Computed values

We ran DFT (r2SCAN) on orthorhombic ordered Cs0.75Na0.25Pb(010) surface (Cmcm) (terminated by Cs over 2 Pb, from the bulk band edges) and found that its surface ionisation energy is 2.30 eV.

We ran r2SCAN+rVV10 on trigonal Y2PoS2 (P-3m1) and found that its S quadrupolar coupling constant CQ (absolute value) is 2.00 MHz and its max. NQR freq. (S) is 0.998 MHz.

We ran r2SCAN+rVV10 on triclinic C2H12FeN10O6 (P-1) and found that its 400–700 nm absorption cross section per volume of a sphere in water in the small-particle limit is 3.9 μm²/μm³ and its 700–1350 nm absorption cross section per volume of a sphere in water in the small-particle limit is 0.13 μm²/μm³.

When the α-NaFeO2-type KBiS2 (10-14)/cubic Ge (110) interface is calculated with r2SCAN+rVV10, the separation work is 0.67 J/m², the closest atomic contact across the interface is 2.32 angstrom and the interface dipole is -0.93 eV.

When triclinic SnRbSeS2 (P-1) is calculated with r2SCAN+rVV10, the formation energy relative to the convex hull is 15 meV per atom, the cohesive energy is 3.45 eV atom⁻¹, the ρ is 3.96 g/cm³ and the formation energy E_f calculated with spin–orbit coupling (SOC) is -0.815 eV atom⁻¹.

When a (100) slab of Pd2PtHf (film thickness ca. 10 Å, Miller indices {110} referred to the underlying tetragonal lattice) is calculated with DFT (r2SCAN), the DOS within ~0.2 eV of EF is 0.352 states/eV per atom.

When ZrTi2O6 (P1) is calculated with hybrid DFT (HSE06), the computed E_gap is 4.38 eV.

When HfTiMo2 (P4/mmm) is calculated with DFT (r2SCAN), the ρ is 10.22 g/cm³, the mean distance to the closest neighbouring atom is 2.772 angstrom, the lattice parameter a is 3.256 angstrom, the cell parameter along the c axis is 6.407 angstrom and the average distance from the Ti site to its 8 nearest neighbors is 2.738 angstrom.

When rhombohedral ZnAg2Ba (R3m) is calculated with DFT (r2SCAN), the reflectance at a wavelength of 450 nm is 57 %, the reflectance at a wavelength of 550 nm is 64 %, the reflectance at a wavelength of 633 nm is 66 % and the reflectance at a wavelength of 650 nm is 66 %.

When monoclinic SrThP2O8 (C2) is calculated with r2SCAN shifted to the HSE06 gap, the direct absorption onset at α = 1 μm⁻¹ is 7.14 eV, the computed absorption edge offset above Eg is 0.12 eV, the direct absorption onset at α = 10 μm⁻¹ is 7.41 eV, the direct absorption coefficient at 589 nm is 0.00 per μm and the η_max of an ideal 0.5 μm thick solar cell (direct transitions only) is 0.0 %.

We ran hybrid DFT (HSE06) on the (110) surface of Y7ScO12 (C2/c) (ending in YO3 over Y2O3, from the bulk band edges) and found that its E_vac − E_CBM is 0.19 eV.

We ran HSE06 + SOC on hexagonal PdCaTe (P63/mmc) and found that its intrinsic Seebeck coefficient at 300 K is -34 μV K⁻¹, its intrinsic Seebeck coefficient at 600 K is 2 μV K⁻¹ and its intrinsic Seebeck coefficient at 900 K is 58 μV K⁻¹.

We ran r2SCAN+rVV10 with HSE06 band edges on F on Se's site in Cu2HgSiTe3Se (Cm) and found that its (+1/0) donor level above the valence band is 0.70 eV and its (+1/0) donor level below the conduction band is 0.01 eV.

We ran DFT (r2SCAN) on triclinic AlGa2Ag6 (P-1) and found that its distance between the nearest silver and aluminum atoms is 2.74 angstrom and its distance between the nearest silver and gallium atoms is 2.77 angstrom.

When tetragonal PtNiSrSi2 (I-4m2) is calculated with DFT (r2SCAN), the occupation n_3d per Ni atom is 8.9, the nickel 3d band centre (filled states only, Fermi level at zero) is -2.08 eV, the occupation n_5d per Pt atom is 9.0, the platinum 5d band centre (filled states only, Fermi level at zero) is -4.44 eV, the occupation n_3p per Si atom is 3.2 and the silicon 3p band centre (filled states only, Fermi level at zero) is -3.55 eV.

We ran r2SCAN+U on a random solid solution of Ni0.25Fe0.75WO4 (P2/c) and found that its site-averaged size of the atomic-sphere spin moment on iron is 3.43 μ_B and its site-averaged size of the atomic-sphere spin moment on nickel is 1.71 μ_B.

We ran HSE06 + SOC on tetragonal SnAgSeF (P4/nmm) and found that its thermopower S (undoped, a direction, 900 K) is -35 μV K⁻¹ and its intrinsic c-axis thermopower at 900 K is -1000 μV K⁻¹.

We ran DFT (r2SCAN) on CsBrF6 (R-3) and found that its distance between the nearest bromine and fluorine atoms is 1.88 angstrom and its distance between the nearest cesium and fluorine atoms is 3.13 angstrom.

We ran r2SCAN+U shifted to the HSE06 gap on CoMnFeO4 (P4122) and found that its computed absorption edge offset above Eg is 0.64 eV, its direct absorption onset at α = 10 μm⁻¹ is 3.29 eV, its direct absorption coefficient at 589 nm is 0.079 per μm and its η_max of an ideal 0.5 μm thick solar cell (direct transitions only) is 11.2 %.

We ran DFT (PBEsol) on cubic K3SeF (Pm-3m) and found that its bulk elastic modulus is 25 GPa.

When orthorhombic FeCsBr4 (Pnma) is calculated with r2SCAN+U+rVV10, the Weiss temperature θW is -66 K.

We ran r2SCAN shifted to the HSE06 gap on rhombohedral Np3MgNa4N8 (R-3m) and found that its computed absorption edge offset above Eg is 0.44 eV, its direct absorption onset at α = 10 μm⁻¹ is 3.13 eV, its direct absorption coefficient at 589 nm is 0.00 per μm and its η_max of an ideal 0.5 μm thick solar cell (direct transitions only) is 9.9 %.

We ran r2SCAN+U on monoclinic MoTi2Sr3O9 (C2/m) and found that its Mo quadrupolar coupling constant CQ (absolute value) is 5.17 MHz and its max. NQR freq. (Mo) is 1.55 MHz.

When a random solid solution of Mg0.756Zn0.244Se (F-43m) is calculated with hybrid DFT (HSE06), the computed band gap with SOC is 3.18 eV and the computed band-gap bowing is 0.43 eV.